DFT results

When trigonal VGaInF$_{6}$ (P312, No. 149) is calculated with r2SCAN+U, the percent expansion of the a axis for 1% volume expansion is 0.15 and the % change in c per 1% change in cell volume is 0.71. When rhombohedral Ti$_{5}$CN$_{4}$ (R-3m, No. 166) is calculated with r2SCAN meta-GGA, the percent expansion of the a axis for 1% volume expansion is 0.33 and the % change in c per 1% change in cell volume is 0.34. We ran r2SCAN+U on rutile-type NiF$_{2}$ and found that its percent expansion of the a axis for 1% volume expansion is 0.39 and its % change in c per 1% change in cell volume is 0.22. When orthorhombic Cu$_{3}$PSe$_{4}$ (Pmn2$_{1}$, No. 31) is calculated with r2SCAN meta-GGA, the percent expansion of the a axis for 1% volume expansion is 0.38, the relative change in lattice constant b (%) for a volume expansion of 1% is 0.34 and the % change in c per 1% change in cell volume is 0.29. When Ni3Sn-type Rh$_{3}$Mo is calculated with r2SCAN meta-GGA, the percent expansion of the a axis for 1% volume expansion is 0.36 and the % change in c per 1% change in cell volume is 0.28. We ran r2SCAN meta-GGA on orthorhombic Pd$_{3}$B (Pnma, No. 62) and found that its percent expansion of the a axis for 1% volume expansion is 0.30, its relative change in lattice constant b (%) for a volume expansion of 1% is 0.47 and its % change in c per 1% change in cell volume is 0.23. When monoclinic WO$_{3}$ (P2$_{1}$/c, No. 14) is calculated with r2SCAN meta-GGA, the percent expansion of the a axis for 1% volume expansion is 0.17, the relative change in lattice constant b (%) for a volume expansion of 1% is 0.48 and the % change in c per 1% change in cell volume is 0.34. When orthorhombic NiZr$_{3}$O (Cmcm, No. 63) is calculated with r2SCAN meta-GGA, the percent expansion of the a axis for 1% volume expansion is 0.31, the relative change in lattice constant b (%) for a volume expansion of 1% is 0.35 and the % change in c per 1% change in cell volume is 0.34. We ran r2SCAN meta-GGA on monoclinic Al$_{2}$Se$_{3}$ (Cc, No. 9) and found that its percent expansion of the a axis for 1% volume expansion is 0.43, its relative change in lattice constant b (%) for a volume expansion of 1% is 0.36 and its % change in c per 1% change in cell volume is 0.21. We ran r2SCAN+rVV10 on rhombohedral YTlSe$_{2}$ (R-3m, No. 166) and found that its percent expansion of the a axis for 1% volume expansion is 0.34 and its % change in c per 1% change in cell volume is 0.32. We ran r2SCAN meta-GGA on rhombohedral AlTi$_{2}$C (R-3m, No. 166) and found that its percent expansion of the a axis for 1% volume expansion is 0.32 and its % change in c per 1% change in cell volume is 0.37. When hexagonal InMnLa$_{3}$S$_{7}$ (P6$_{3}$, No. 173) is calculated with r2SCAN meta-GGA, the percent expansion of the a axis for 1% volume expansion is 0.24 and the % change in c per 1% change in cell volume is 0.52.